Calculated properties

Zn2Mg2SSe3 in R3m; LDA+U; cell volume (hexagonal axes): 536.5 Å³; number of formula units Z: 3
LiNbO3-type magnesium metastannate; DFT-r2SCAN; volume of the unit cell (hexagonal axes): 333.0 Å³; number of formula units Z: 6
Sr2SiS4 in P21/m; r2SCAN+rVV10; unit cell volume (Z = 2): 337.7 Å³; volume per atom: 24.12 Å³
NiCa2O3F in P4/nmm; PET-OMat-S (machine-learned potential); volume of the unit cell: 173.9 Å³; number of formula units Z: 2
YHfNb2Ge2 in P4mm; PET-MAD-S 1.6 (machine-learned potential); unit cell volume (Z = 1): 118.8 Å³
MoTiSi2 in Pmm2; DFT-PBE; volume of the conventional unit cell: 59.05 Å³; number of atoms in the cell: 4
CuAuCs2O2 in C2/m; AM05; unit cell volume (12 atoms): 342.8 Å³; volume per atom: 28.57 Å³
cadmium carbodiimide in I-42d; DFT-PBEsol; conventional cell volume (Z = 8): 536.0 Å³
ordered Ge0.375Si0.625 in Pmm2; DFT-PBEsol; cell volume V (8 atoms): 168.8 Å³; volume per atom: 21.10 Å³
Na2Ta2Se3S in P3m1; DFT-HSE06; conventional cell volume: 154.7 Å³; number of atoms in the cell: 8
diboron trioxide in P32; r2SCAN0; unit cell volume (60 atoms): 432.6 Å³
AlYIn in P63/mmc; DFT-HSE06; cell volume (Z = 2): 137.2 Å³
NbTi2SiGe5 in C2; DFT-r2SCAN; volume of the unit cell: 280.8 Å³; number of formula units Z: 2; volume per atom: 15.60 Å³
MgCu2Sr2O2Se2 in I4/mmm; r2SCAN+rVV10; conventional cell volume: 297.1 Å³; number of formula units Z: 2
InGaSb2 in C222; DFT-PBEsol; conventional cell volume: 198.5 Å³; number of formula units Z: 2
TiMoGe in Pmm2; DFT-r2SCAN; volume of the unit cell: 93.54 Å³; number of formula units Z: 2